{"formula": "ZnPdO₂", "sg": "P4₂/mmc", "xc": "r2SCAN, Reuss's bound at 300 K", "Reuss bulk modulus K_R at 300 K (r2SCAN) [GPa]": 158.0}